r²SCAN gives Ni7InSi16 (No. 225) a volume of the unit cell (Z = 4) of 1353 Å³. MACE-MPA-0 (machine-learned potential) gives SrYAgSe3 (No. 63) a unit-cell volume of 624.6 Å³, a number of formula units Z of 4 and a volume per atom of 26.02 Å³. r²SCAN gives Ti4ZnN2 (No. 63) a cell volume of 343.3 Å³ and a number of formula units Z of 4. r²SCAN+rVV10 predicts that LiTl2SnBr6 (No. 14) has a conventional cell volume (Z = 2) of 601.2 Å³. r²SCAN predicts that BaSrHgP2 (No. 36) has a unit cell volume (Z = 4) of 571.5 Å³. r²SCAN predicts that AcNi2Sn2 (P21/m) has a volume of the unit cell of 213.0 Å³ and a number of formula units Z of 2. r²SCAN predicts that Ag5CuAu2 (No. 25) has a cell volume of 133.7 Å³, a number of atoms in the cell of 8 and a volume per atom of 16.71 Å³. r²SCAN gives BeLiAgGeS4 (No. 82) a cell volume (16 atoms) of 303.8 Å³ and a volume per atom of 18.99 Å³. rVV10 gives NpO2F2 (No. 166) a unit cell volume (hexagonal axes, Z = 3) of 231.0 Å³. rev-vdW-DF2 predicts that MgSnSe2 (No. 99) has a conventional cell volume of 109.1 Å³, a number of formula units Z of 1 and a volume per atom of 27.27 Å³. PET-OMAD-S (machine-learned potential) predicts that B5P2As2Sb (No. 160) has a unit cell volume (hexagonal axes, Z = 3) of 407.5 Å³ and a volume per atom of 13.58 Å³. PBEsol predicts that Ga5As2Sb3 (No. 119) has a cell volume V of 522.3 Å³, a number of atoms in the cell of 20 and a volume per atom of 26.11 Å³. PBEsol gives NbPd2 (No. 71) a unit cell volume of 91.52 Å³ and a number of formula units Z of 2. r²SCAN+rVV10 predicts that Sm3AlO6 (No. 14) has a conventional cell volume of 255.6 Å³ and a number of atoms in the cell of 20. PET-OMat-S (machine-learned potential) predicts that Zr5Pt4Au (P4/mmm) has a unit cell volume (Z = 1) of 186.8 Å³ and a volume per atom of 18.68 Å³. r²SCAN predicts that SmPd3S4 (No. 223) has a unit-cell volume of 301.6 Å³, a number of atoms in the cell of 16 and a volume per atom of 18.85 Å³. PET-OMat-S+D3(BJ) (machine-learned potential) gives RbAuC2 (P4/mmm) a unit cell volume of 105.2 Å³, a number of formula units Z of 1 and a volume per atom of 26.30 Å³. r²SCAN gives CaYOsIr3 (No. 160) a cell volume (hexagonal axes) of 320.4 Å³ and a number of formula units Z of 3. PBEsol gives HfMoPt8 (No. 2) a unit cell volume of 153.4 Å³, a number of atoms in the cell of 10 and a volume per atom of 15.34 Å³. r²SCAN+D3(BJ) gives SbGaSe2Te (Cm) a unit cell volume of 524.4 Å³, a number of formula units Z of 4 and a volume per atom of 26.22 Å³. r²SCAN+rVV10 gives CsRb3F4 (No. 221) a unit-cell volume of 185.0 Å³ and a number of formula units Z of 1. PET-OMat-S (machine-learned potential) gives GeBi2Te4 (No. 119) a volume of the conventional unit cell (14 atoms) of 479.1 Å³ and a volume per atom of 34.22 Å³. r²SCAN predicts that CaCu3Zn2 (No. 191) has a conventional cell volume (Z = 1) of 93.66 Å³. PBE gives ZrTiSi4 (No. 22) a unit cell volume (24 atoms) of 371.4 Å³. r²SCAN gives CdSiN2 (No. 33) a unit cell volume (16 atoms) of 189.6 Å³. r²SCAN+D3(BJ) gives GaB3N4 (No. 12) a unit cell volume (32 atoms) of 318.6 Å³ and a volume per atom of 9.956 Å³. r²SCAN gives MgBe2P2 (No. 164) a unit cell volume (Z = 1) of 71.35 Å³. r²SCAN gives Mn2VS4 (No. 12) a cell volume (Z = 2) of 248.4 Å³. MS-PBEl gives CO2 (No. 20) a cell volume V of 195.0 Å³ and a number of formula units Z of 8. r²SCAN predicts that Rb3TaSe4 (No. 217) has a cell volume V of 582.2 Å³ and a number of atoms in the cell of 16. HSEsol gives Hf3TaBi2As2 (No. 156) a unit cell volume of 169.9 Å³ and a number of formula units Z of 1. r²SCAN+rVV10 predicts that PtW2Mo6Se16 (No. 156) has a cell volume of 516.8 Å³ and a number of formula units Z of 1.